At the r2SCAN+U+rVV10 level, MnBr2·2H2O (space group C2/m) shows a Vzz at the Br nucleus of -8.13 ×10²¹ V/m², a bromine electric field gradient (EFG) asymmetry parameter of 0.88, a Br quadrupolar coupling constant CQ (absolute value) of 60.7 MHz and a highest nuclear quadrupole resonance frequency of bromine of 34.0 MHz. At the DFT-r2SCAN level, Rh5GaAl4 (space group P4/mmm) shows a mean Bader charge on rhodium atoms of -1.80 e, a mean Bader charge on gallium atoms of 0.65 e and a mean Bader charge on aluminum atoms of 2.09 e.